First-principles data

* BaMg2Ag2Sn2 in R-3m: HSE06 calculated band gap 0.00 eV
* Zn(BF4)2 in C2/c, (010) surface, ending in 2 F over 2 B (out of B2F4), 4 F (out of B2F4), 2 F and Zn, from the bulk band edges: HSE06 CBM depth below vacuum 3.31 eV
* NbTaO$_5$ in #62: r²SCAN shifted to the HSE06 gap long-wavelength limit of the optical refractive index n$_∞$ 1.94, high-frequency dielectric constant 3.76, index of refraction at 589 nm 2.00, long-wavelength birefringence 0.036, 589 nm birefringence 0.039, Abbe number 21
* BaNiPdSb2 in I-4m2: r²SCAN Fermi-level density of states 0.47 per eV per atom
* SnHgNa$_2$S$_3$Te in #8: r²SCAN E$_f$ -0.72 eV atom⁻¹
* W$_4$CaSr$_3$Ba$_8$O$_{24}$ in #2: r²SCAN electron effective mass at 15° from the normal to the ac plane 0.69 m_0, electron mass 9° off the [101] direction 0.82 m_0, electron mass 26° off the [10$\bar{1}$] direction 1.6 m_0
* ZnRh$_2$ in #8: r²SCAN (remark: metallic, and in good metals electrons carry most of the heat) Pugh ratio (K/G) 2.54, speed of sound (longitudinal) 5.48 km/s, transverse acoustic velocity 2.78 km/s, average sound velocity 3.12 km/s, T$_D$ 388 K, κ$_{ph}$,min 1.1 W/mK
* ZnAuRhTi in #99: r²SCAN shortest Ti–Rh bond length 2.61 angstrom, shortest Rh–Zn bond length 2.65 angstrom, shortest Au–Zn bond length 2.75 angstrom
* rubidium hexabromouranate(V) (RbUBr$_6$) in #148: r²SCAN+rVV10 distance to the convex hull 0.0 meV per atom, energy of cohesion 3.59 eV atom⁻¹, theoretical density 4.84 g/cc, ΔE$_f$ with SOC -1.639 eV atom⁻¹
* Ga$_3$In$_8$Ba$_3$ in #12: r²SCAN Fermi-level density of states 0.43 per eV per atom
* L12 Rh$_3$Nb, Sb$_\text{Nb}$, 25% Sb: WC mean density of states in a window of roughly ±0.4 eV centred on E$_F$ 0.712 states/eV per atom
* Ga$_2$La$_4$Si$_5$Ge in #5: SevenNet-0 (machine-learned potential) compression modulus 73 GPa